ScVO(PO4) (space group C2/c) by r2SCAN+U → E(lowest non-altermagnetic order) − E(lowest altermagnetic order) -15.6 meV per magnetic atom